We ran PET-OMat-S (machine-learned potential) on hexagonal Ga2 Mg6 Pt1 [No. 189] and found that its unit-cell volume is 175.8 Å³, its number of formula units Z is 1 and its volume per atom is 19.53 Å³.

We ran r²SCAN on monoclinic Cl15 Li31 Mn1 O8 Se1 [No. 6] and found that its unit-cell volume is 755.4 Å³, its number of atoms in the cell is 56 and its volume per atom is 13.49 Å³.

We ran r²SCAN on rhombohedral ordered Cd0.75Zn0.25S0.5Te0.5 [No. 160] and found that its unit-cell volume (hexagonal axes, 24 atoms) is 683.1 Å³ and its volume per atom is 28.46 Å³.

We ran PBE+D3(BJ) on hexagonal Ga1 In1 S2 [No. 186] and found that its unit-cell volume is 190.4 Å³ and its number of formula units Z is 2.

We ran PBEsol on rhombohedral Ca6 Eu1 [No. 148] and found that its unit-cell volume (hexagonal axes, Z = 3) is 837.1 Å³ and its volume per atom is 39.86 Å³.

We ran PBEsol on Al3NSb2 [P3m1] and found that its unit-cell volume is 268.7 Å³ and its number of atoms in the cell is 12.

When spinel CdIn2O4 is calculated with BEEF-vdW, the unit-cell volume (56 atoms) is 819.3 Å³ and the volume per atom is 14.63 Å³.

We ran r2SCAN+D4 on tetragonal TlS [No. 140] and found that its unit-cell volume is 436.3 Å³, its number of formula units Z is 8 and its volume per atom is 27.27 Å³.

We ran PET-OMat-S (machine-learned potential) on orthorhombic Fe4 Ga1 Mn1 Ni2 [No. 38] and found that its unit-cell volume (Z = 2) is 185.7 Å³ and its volume per atom is 11.61 Å³.

We ran r²SCAN on tetragonal Ge1 Mo1 O4 [No. 109] and found that its unit-cell volume is 250.3 Å³ and its number of atoms in the cell is 24.

When NaMgSbTe3 [P21/m] is calculated with r2SCAN+rVV10, the unit-cell volume is 393.7 Å³ and the number of atoms in the cell is 12.

When IrRhAl2 [P4/mmm] is calculated with PBE, the unit-cell volume is 54.50 Å³ and the number of atoms in the cell is 4.

We ran PBE on zinc-blende GaSb and found that its unit-cell volume (8 atoms) is 239.1 Å³ and its volume per atom is 29.89 Å³.

When monoclinic Ba1 Cl5 Gd1 [No. 15] is calculated with r2SCAN+rVV10, the unit-cell volume is 716.5 Å³ and the number of atoms in the cell is 28.

When monoclinic Pt1 Rh1 [No. 12] is calculated with r²SCAN, the unit-cell volume (8 atoms) is 116.0 Å³.

We ran r²SCAN on ThMnCoSi2 [I4/mmm] and found that its unit-cell volume is 330.8 Å³ and its number of formula units Z is 4.

When trigonal As2 Ba1 Pt2 Sr1 [No. 164] is calculated with PBEsol, the unit-cell volume is 146.0 Å³, the number of formula units Z is 1 and the volume per atom is 24.34 Å³.

We ran PET-OMAD-S (machine-learned potential) on rhombohedral ordered HgS0.25Se0.25Te0.5 [No. 160] and found that its unit-cell volume (hexagonal axes, 24 atoms) is 738.0 Å³.

When trigonal Cs2 F6 Ga1 Li1 [No. 164] is calculated with r²SCAN, the unit-cell volume is 169.7 Å³ and the number of formula units Z is 1.

We ran PBEsol on orthorhombic Ge1 Ni1 Pd1 Si1 Ti1 [No. 44] and found that its unit-cell volume is 143.2 Å³ and its number of formula units Z is 2.

When AlBN2 [Pm] is calculated with r2SCAN+rVV10, the unit-cell volume (Z = 1) is 37.71 Å³ and the volume per atom is 9.428 Å³.

We ran r²SCAN on tetragonal Cu2 Ge3 La1 [No. 139] and found that its unit-cell volume (Z = 4) is 441.8 Å³.

When KBeGaAs2 [C2/m] is calculated with r²SCAN, the unit-cell volume (Z = 4) is 467.0 Å³.

When KSc(CO3)2 [P-6] is calculated with r2SCANh, the unit-cell volume (10 atoms) is 129.2 Å³ and the volume per atom is 12.92 Å³.

We ran r²SCAN on orthorhombic Cu5 Si3 [No. 63] and found that its unit-cell volume is 407.0 Å³, its number of atoms in the cell is 32 and its volume per atom is 12.72 Å³.

We ran SevenNet-0 (machine-learned potential) on rhombohedral Cd1 O3 Zn2 [No. 146] and found that its unit-cell volume (hexagonal axes, Z = 6) is 498.0 Å³.

We ran LDA on Co [Im-3m] and found that its unit-cell volume (2 atoms) is 20.62 Å³ and its volume per atom is 10.31 Å³.

When Cs5Li3Al6TiF30 [Cm] is calculated with r²SCAN, the unit-cell volume is 1418 Å³, the number of formula units Z is 2 and the volume per atom is 15.75 Å³.

We ran r²SCAN on hexagonal B6 Sc1 Zr2 [No. 191] and found that its unit-cell volume is 91.80 Å³, its number of atoms in the cell is 9 and its volume per atom is 10.20 Å³.

When Li2ZnSiTe4 [I-42m] is calculated with r2SCAN+rVV10, the unit-cell volume (Z = 2) is 454.1 Å³.

We ran r²SCAN on tetragonal Ga2 Mg1 N4 Si1 [No. 121] and found that its unit-cell volume (Z = 2) is 175.4 Å³.

We ran PET-OMat-S (machine-learned potential) on hexagonal Ga3 Rh1 Si2 Y3 [No. 189] and found that its unit-cell volume is 174.6 Å³, its number of atoms in the cell is 9 and its volume per atom is 19.40 Å³.